DFT results

r2SCAN meta-GGA predicts that Ti3O3N2 (Cmc21, #36) (remark: without LO-TO splitting) has a maximum zone-center phonon frequency (no LO-TO splitting) of 816 cm^-1.
r2SCAN meta-GGA predicts that BaCa2P2 (P-3m1) (+3% uniaxial strain along [11-20], other dimensions held) (remark: without LO-TO splitting) has a maximum zone-center phonon frequency (no LO-TO splitting) of 236 cm^-1.
r2SCAN meta-GGA predicts that BiP3O9 (bismuth metaphosphate) (P21/c, #14) (remark: without LO-TO splitting) has a maximum zone-center phonon frequency (no LO-TO splitting) of 1317 cm^-1.
SevenNet-0 (machine-learned potential) predicts that RuPt2AgCu4 (R-3m, #166) (remark: without LO-TO splitting) has a maximum zone-center phonon frequency (no LO-TO splitting) of 201 cm^-1.
r2SCAN+rVV10 gives BaPdCl4 (Pbcn) (remark: has imaginary modes; without LO-TO splitting) a maximum zone-center phonon frequency (no LO-TO splitting) of 338 cm^-1.
DFT-LDA predicts that Si3GeSn2 (I-4m2, #119) (remark: without LO-TO splitting) has a maximum zone-center phonon frequency (no LO-TO splitting) of 374 cm^-1.
r2SCAN meta-GGA predicts that a two-dimensional crystal of MgCl2 (magnesium chloride) (ε_biax = +0.5% in plane) (remark: without LO-TO splitting) has a maximum zone-center phonon frequency (no LO-TO splitting) of 397 cm^-1.
DFT (PBEsol) gives In2GaAlO6 (P-6m2, #187) (at 20 GPa) (remark: without LO-TO splitting) a maximum zone-center phonon frequency (no LO-TO splitting) of 822 cm^-1.
CHGNet 0.3.0 (machine-learned potential) predicts that AgZnTaO4 (I-4) (remark: without LO-TO splitting) has a maximum zone-center phonon frequency (no LO-TO splitting) of 772 cm^-1.
HSE06 hybrid DFT predicts that WCo3Al2 (P4/mmm, #123) (biaxial ε_∥ = +1.5%, (001) plane) (remark: without LO-TO splitting) has a maximum zone-center phonon frequency (no LO-TO splitting) of 423 cm^-1.
MACE-MPA-0 (machine-learned potential) gives LaYBi2 (R-3m, #166) (remark: without LO-TO splitting) a maximum zone-center phonon frequency (no LO-TO splitting) of 154 cm^-1.
r2SCAN0 gives olivine-type sodium lutetium germanate (remark: without LO-TO splitting) a maximum zone-center phonon frequency (no LO-TO splitting) of 881 cm^-1.